DFT results

[r2SCAN] karrooite (magnesium dititanate) in Cmcm, paired Mg-on-Ti and Ti-on-Mg antisites, charge: 0: energy to exchange two nearby atoms = 0.48 eV
[r2SCAN] Al2WO6 in P42/mnm, paired Al-on-W and W-on-Al antisites, charge: 0: energy to exchange two nearby atoms = 1.64 eV
[r2SCAN+rVV10] 1T-TiS2 in P-3m1, S and Ti on each other's sites, charge: 0 (remark: ends as another defect, in which an exchanged atom lies far from the site that it was given): energy to exchange two nearby atoms = 4.75 eV
[r2SCAN] RbZnBe3F9 in P-6c2, paired Be-on-Zn and Zn-on-Be antisites, charge: 0 (remark: ends as another defect, in which an exchanged atom lies far from the site that it was given): energy to exchange two nearby atoms = 1.46 eV